[DFT (LDA)] BeZnPb2SbPAs2 in P1, #1 (remark: doubtful: it includes the strain energy of another functional's geometry): energy of mixing from BeZnPb2P2As2 and BeZnPb2Sb2As2 in the P1 structure = 10.82 meV/atom